Simulation summary

Li15Lu16AuO32 (P1) by HSE06 → cell volume V 791.7 Å³, number of formula units Z 1
FePd2Se2 (Ibam) by PBEsol → cell volume V 305.9 Å³, number of atoms in the cell 20, volume per atom 15.29 Å³
Pb2SSe (Pmm2) by PBE → cell volume V 115.1 Å³, number of formula units Z 1
CuBiS2 (I-42d) by AM05 → cell volume V 380.9 Å³, number of atoms in the cell 16, volume per atom 23.81 Å³
Zn2TeSe (P-4m2) by r2SCAN → cell volume V 102.3 Å³, number of formula units Z 1, volume per atom 25.58 Å³
zircon-type ScAsO4 (I41/amd) by MACE-MPA-0 (machine-learned potential) → cell volume V (24 atoms) 290.7 Å³, volume per atom 12.11 Å³
YRuVO6 (P-1) by r2SCAN → cell volume V 219.4 Å³, number of atoms in the cell 18
K2Ga4O7 (P-31m) by PBE0 → cell volume V (13 atoms) 155.0 Å³